Calculated properties

At the r²SCAN level, alpha-O8V2Zn3 shows an electronic dielectric constant used for the polaron calculation of 4.58 and a static relative permittivity εs entering the polaron model of 13.2.